| crystal | symmetry | functional | result |
|---|---|---|---|
| Sc3PdGa2AlGe2 | Amm2 | r2SCAN | interband ε2 (0.5 eV) 44; interband ε2 (0.75 eV) 18; interband ε2 (1 eV) 26; interband ε2 (1.25 eV) 25; interband ε2 (1.5 eV) 22; interband ε2 (2 eV) 23 |
| RbPdVS4 | I4/mcm | HSE06 | computed least direct gap 2.31 eV; computed band gap with spin-orbit coupling 2.19 eV |